Calculated properties

| crystal | symmetry | case | theory | defect emission peak energy [eV] | defect capture barrier Eb (classical) [eV] |
|---|---|---|---|---|---|
| silver mercury indium sulfide AgHg2InS4 | Cm | In-site Au | r²SCAN+rVV10, against HSE06's band edges | 0.23 | 0.05 |